Computed values

With DFT (LDA), we obtain for Cd2HgSTe2 (space group I-4m2) a cell volume V (12 atoms) of 360.9 Å³.
Calculations on Cu$_2$O$_2$Pb (space group I4$_1$/amd) with DFT-HSE06 yield a volume of the conventional unit cell of 303.3 Å³, a number of formula units Z of 4 and a volume per atom of 15.16 Å³.
Calculations on SrMn2Bi2 (space group I4/mmm) with r²SCAN+rVV10 yield a volume of the unit cell (10 atoms) of 277.8 Å³ and a volume per atom of 27.78 Å³.
Calculations on Al2PAs (space group P3m1) with MACE-MPA-0+D3(BJ) (machine-learned potential) yield a cell volume V of 256.5 Å³ and a number of formula units Z of 3.
Calculations on As$_7$GaIn$_6$ (space group R3) with DFT (LDA) yield a unit cell volume (hexagonal axes, Z = 3) of 1134 Å³.
Calculations on Al$_4$OsRu (space group Pmc2$_1$) with DFT-r2SCAN yield a volume of the conventional unit cell (Z = 2) of 166.8 Å³ and a volume per atom of 13.90 Å³.
With DFT-r2SCAN, we obtain for Bi$_3$Rb$_2$ (space group Fmmm) a volume of the unit cell (40 atoms) of 1776 Å³.
With r²SCAN+rVV10, we obtain for Cu$_3$S$_4$Sb (space group Pmn2$_1$) a volume of the conventional unit cell (16 atoms) of 305.4 Å³.
Calculations on tin(II) fluoroborate (Sn(BF$_4$)$_2$) (space group I-4) with HSE06+D3 yield a volume of the conventional unit cell (Z = 2) of 291.5 Å³ and a volume per atom of 13.25 Å³.
With DFT-HSE06, we obtain for Ag$_4$AlGa$_3$Se$_8$ (space group P1) a volume of the conventional unit cell of 402.1 Å³ and a number of formula units Z of 1.
With r²SCAN+rVV10, we obtain for C$_{17}$H$_{16}$N$_2$ (space group I4$_1$) a volume of the unit cell (140 atoms) of 1394 Å³.
Calculations on IrNiFe2Ag3 (space group Cm) with SevenNet-l3i5 (machine-learned potential) yield a cell volume (14 atoms) of 208.6 Å³.
With EAM (force field), we obtain for AgMg$_4$PdPt$_2$ (space group R-3m) a cell volume (hexagonal axes, Z = 3) of 435.3 Å³.
With PET-OMat-S (machine-learned potential), we obtain for CoFeNi$_2$ (space group Pmmm) a conventional cell volume of 44.11 Å³, a number of formula units Z of 1 and a volume per atom of 11.03 Å³.
Calculations on GeO$_4$Si (space group P2$_1$) with DFT-PBE yield a volume of the conventional unit cell of 185.2 Å³ and a number of formula units Z of 2.
Calculations on Ca$_3$Se$_4$Sn (space group P4/mmm) with PET-OMAD-S (machine-learned potential) yield a unit-cell volume (Z = 1) of 205.4 Å³.
With DFT-r2SCAN, we obtain for Na$_2$Cu$_3$(SeO$_3$)$_4$·4H$_2$O (space group P2$_1$/c) a unit-cell volume (66 atoms) of 735.2 Å³.
Calculations on NaC$_3$H$_2$O$_3$N$_3$·H$_2$O (space group P-1) with r²SCAN+rVV10 yield a unit cell volume (30 atoms) of 283.2 Å³ and a volume per atom of 9.440 Å³.
Calculations on GeSi9 (space group Imm2) with PET-OMAD-S (machine-learned potential) yield a cell volume V of 405.3 Å³ and a number of atoms in the cell of 20.
With r²SCAN+rVV10, we obtain for CuNiVO4 (space group Imma) a conventional cell volume (Z = 4) of 282.2 Å³.
With DFT-r2SCAN, we obtain for hexagonal Li2O2 (space group P63/mmc) a conventional cell volume (Z = 2) of 63.84 Å³.
With non-SCC DFTB (tight binding), we obtain for moganite (SiO2) (space group C2/c) a volume of the unit cell of 451.7 Å³ and a number of formula units Z of 12.
With DFT-PBEsol, we obtain for Ti7Co (space group Im-3m) a unit cell volume (Z = 2) of 245.4 Å³.
Calculations on K2TlInBr4 (space group P2/m) with r²SCAN+rVV10 yield a unit cell volume (Z = 1) of 283.7 Å³ and a volume per atom of 35.46 Å³.
Calculations on aluminium orthovanadate (AlVO$_4$) (space group Cmcm) with r²SCAN+rVV10 yield a volume of the unit cell of 255.1 Å³, a number of formula units Z of 4 and a volume per atom of 10.63 Å³.
Calculations on Al$_2$Fe$_3$Ge (space group P-3m1) with WC yield a unit cell volume of 69.27 Å³, a number of atoms in the cell of 6 and a volume per atom of 11.55 Å³.
With r²SCAN+rVV10, we obtain for lithium gallium diselenide (LiGaSe$_2$) (space group P2$_1$2$_1$2$_1$) a cell volume of 378.2 Å³ and a number of formula units Z of 4.
Calculations on CuInTe2 (space group I-42d) with PET-OMAD-S (machine-learned potential) yield a unit cell volume (16 atoms) of 475.9 Å³.
With DFT (LDA), we obtain for Ir$_3$NiSi$_2$ (space group P-4m2) a volume of the conventional unit cell (Z = 1) of 83.63 Å³ and a volume per atom of 13.94 Å³.
With SevenNet-0 (machine-learned potential), we obtain for Co$_3$IrSb$_4$Te$_4$ (space group R3) a cell volume V (hexagonal axes) of 766.1 Å³ and a number of formula units Z of 3.
Calculations on CuGe$_2$InO$_6$ (space group R3) with DFT-PBE yield a unit cell volume (hexagonal axes, Z = 3) of 338.1 Å³ and a volume per atom of 11.27 Å³.
Calculations on W4MoGe3 (space group I4/mcm) with DFT-r2SCAN yield a unit cell volume of 481.6 Å³, a number of formula units Z of 4 and a volume per atom of 15.05 Å³.